| Formula | Space group | Theory | Remark | Result |
|---|---|---|---|---|
| Sr2FeO4 | I4/mmm | r²SCAN+U+rVV10 | the magnetic order is undecided | total spin moment 4.00 μB/formula unit |
| TaFe$_2$ | No. 194 | DFT (LDA) | - | total spin moment 0.00 μB per formula unit |
| SrAgAs | No. 194 | DFT (r2SCAN) | - | total magnetic moment 0.00 μB/formula unit |
| Y$_4$Zr$_3$O$_{12}$ | No. 2 | hybrid DFT (HSE06) | - | magnetic moment per formula unit 0.00 μB |
| LaYSe3 | Pnma | DFT (r2SCAN) | - | magnetic moment 0.00 μB/formula unit |
| double perovskite barium nickel tungstate | - | r²SCAN+U | - | total spin moment 0.00 μB/formula unit |
| Cs$_2$AuSbBr$_6$ | No. 225 | r²SCAN+rVV10 | - | magnetic moment 0.00 μB/formula unit |
| Rb$_2$HgI$_4$ | No. 4 | r²SCAN+rVV10 | - | magnetic moment 0.00 μB/formula unit |
| Pd$_3$CoPtNi$_7$ | No. 25 | DFT (PBEsol) | another spin order may be lower | net moment 8.00 μB/formula unit |
| Na$_2$MnF$_5$ | No. 15 | r²SCAN+U | - | net moment 0.00 μB/formula unit |
| Zr$_3$Co$_3$Zn$_2$Hg | No. 38 | WC | - | total spin moment 0.25 μB per formula unit |
| AcCdInO$_4$ | No. 58 | DFT (r2SCAN) | - | total spin moment per formula unit 0.00 μB |
| Ti3Te4 | P63/m | DFT (r2SCAN) | the magnetic order is undecided | total magnetic moment 1.1 μB per formula unit |
| W3Ni | Pm-3n | DFT (r2SCAN) | - | magnetic moment 0.00 μB per formula unit |
| Co$_2$FePd$_5$ | No. 139 | DFT (PBEsol) | another spin order may be lower | magnetic moment 8.79 μB/formula unit |
| Fe$_2$Al$_3$ | No. 164 | OFR2 | - | total magnetic moment per formula unit 0.00 μB |